{"formula": "Ni5Ga6", "sg": "P-3m1", "xc": "r2SCAN", "conventional cell volume [Å³]": 139.7, "number of atoms in the cell": 11, "volume per atom [Å³]": 12.70}
{"formula": "CaPd2Si2", "sg": "I4/mmm", "xc": "PBE", "unit cell volume [Å³]": 177.0, "number of formula units Z": 2}
{"formula": "CaGaAlS4", "sg": "Cmcm", "xc": "LDA", "volume of the conventional unit cell [Å³]": 611.1, "number of formula units Z": 4}
{"formula": "FeVO4 (iron vanadate)", "sg": "Cmmm", "xc": "PBEsol", "unit cell volume [Å³]": 109.8, "number of atoms in the cell": 12}
{"formula": "RbCu2NbSe2S2", "sg": "Ama2", "xc": "HSE06", "conventional cell volume [Å³]": 844.2, "number of formula units Z": 4}
{"formula": "Rb2PtS2", "sg": "Immm", "xc": "CHGNet 0.3.0 (machine-learned potential)", "unit cell volume (10 atoms) [Å³]": 275.9, "volume per atom [Å³]": 27.59}
{"formula": "Tl2(IO3)I", "sg": "P-1", "xc": "r2SCAN+rVV10", "cell volume [Å³]": 328.6, "number of atoms in the cell": 14}
{"formula": "MgYCu3Ag", "sg": "R3m", "xc": "PBEsol", "conventional cell volume (hexagonal axes) [Å³]": 290.9, "number of atoms in the cell": 18}